DFT results

Calculations on ZnAgMg2Ba in I4mm, No. 107 with DFT (PBEsol) yield a C33 of 51.03 GPa, a C44 of 19.34 GPa and a Poisson's ratio (Hill) of 0.387.

With r2SCAN meta-GGA, we obtain for Al3FeY3Ge2 in P-62m, No. 189 an abs(CQ) for Al of 9.41 MHz, a highest Al NQR frequency of 2.81 MHz, a germanium electric field gradient (Vzz) of -8.05 ×10²¹ V/m², a η of the EFG at Ge of 0.00, an abs(CQ) for Ge of 38.1 MHz and a highest Ge NQR frequency of 6.36 MHz.

With r2SCAN+rVV10, we obtain for ThBaLi2Br8 in P2/m, No. 10 a Li–Br nearest-neighbor distance of 2.53 angstrom, a Th–Br nearest-neighbor distance of 2.78 angstrom and a Ba–Br nearest-neighbor distance of 3.12 angstrom.

With rVV10, we obtain for C10Br8 in P21/c, No. 14 a conduction-band effective mass of 1.23 m₀.

Calculations on VScRbBr6 in P-31c, No. 163 with r2SCAN+U+rVV10 yield an energy separation between the spin-up and spin-down valence band maxima of 1.60 eV and an opposite-spin conduction band edge above the CBM of 0.03 eV.

Calculations on Zn3Ag4MgCa2 in P-4m2, No. 115 with r2SCAN meta-GGA yield a 450 nm reflectance of 80 %, a 550 nm reflectance of 82 %, a 633 nm reflectance of 83 % and a 650 nm reflectance of 83 %.

With r2SCAN+SOC, we obtain for holes in CsZn2(BO3)Cl2 in R32 an absolute Seebeck coefficient S(T = 900 K) at doping level N = 1e+18 cm⁻³ of 755 uV/K, an absolute Seebeck coefficient S(T = 900 K) at doping level N = 1e+19 cm⁻³ of 557 uV/K, an absolute Seebeck coefficient S(T = 900 K) at doping level N = 1e+20 cm⁻³ of 358 uV/K and an absolute Seebeck coefficient S(T = 900 K) at doping level N = 1e+21 cm⁻³ of 157 uV/K.

Calculations on ScCu2LaO2Se2 in P4mm, No. 99 with HSE06 hybrid DFT yield an electronic dielectric constant of 7.12, a refractive index (RI) of 2.67, a n_max − n_min of 0.181, a sub-bandgap reflectance of 0.207 and an optical polarizability of 21.2 Å³ per formula unit.

Calculations on Rh2NiCr in P4/mmm, No. 123 with r2SCAN meta-GGA yield an abs(CQ) for Ni of 7.42 MHz, a highest Ni NQR frequency of 3.71 MHz, a rhodium electric field gradient (Vzz) of -2.83 ×10²¹ V/m² and a η of the EFG at Rh of 0.98.

With r2SCAN meta-GGA, we obtain for SrBiO2Br in Cmcm (at 300 K) a 50% quantile of the κL-weighted phonon frequency distribution for a 100 nm grain size of 58 cm⁻¹ and a 90% quantile of the κL-weighted phonon frequency distribution for a 100 nm grain size of 359 cm⁻¹.

Calculations on Rb2TeS4 in C2/m, No. 12 with r2SCAN+rVV10 yield a ⟨V_Bader⟩(Rb) of 26.9 Å^3, a ⟨V_Bader⟩(Te) of 33.4 Å^3 and a ⟨V_Bader⟩(S) of 28.6 Å^3.

With r2SCAN+rVV10, we obtain for Mg2ZnO3 in Immm an elastic shear modulus of 113 GPa and an E of 281 GPa.

Calculations on C14H14MnN10 in P-1 with r2SCAN+rVV10 yield an E_exfol of 14.2 meV Å⁻², a layer exfoliation energy (ΔE_exf) of 17 meV/atom, an ionisation energy I of the free-standing layer of 3.68 eV and an electron affinity (EA) of a single layer of 2.92 eV.

Calculations on GaPt2Ti2Sb in I-42d, No. 122 with HSE06 hybrid DFT yield a calculated smallest direct band-gap energy Eg,dir of 1.42 eV, a calculated band-gap energy (incl. SOC) of 1.34 eV and a calculated direct band gap with SOC of 1.34 eV.

Calculations on Al4PtCaGe2 in R-3m, No. 166 with r2SCAN meta-GGA yield a wavelength of the dip in reflectivity of 610 nm and a reflectivity at the dip of 37 %.

With r2SCAN with HSE06 band edges, we obtain for the point defect H_i in Ge3O4 in P42/mbc, No. 135 a (-/+) defect level above the top of the valence band of 1.92 eV and a (-/+) defect level below the bottom of the conduction band of 1.26 eV.